## Cr₂TaHfC₄ (chromium tantalum hafnium carbide) (P2/m)
DFT (r2SCAN) results
remark: not the ground state
magnetic moment per formula unit: 4.42 μB

## Co₅Cu intermetallic (P-6m2)
DFT (PBEsol) results
remark: another spin order may be lower
magnetic moment per formula unit: 7.99 μB

## jeppeite (potassium hexatitanate) (C2/m)
r²SCAN+rVV10 results
total magnetic moment per formula unit: 0.00 μB

## LaFe₇O₁₂ (lanthanum iron oxide) (Im-3)
DFT (r2SCAN) results
remark: other calculations of this phase find no net moment
total magnetic moment: 4.96 μB per formula unit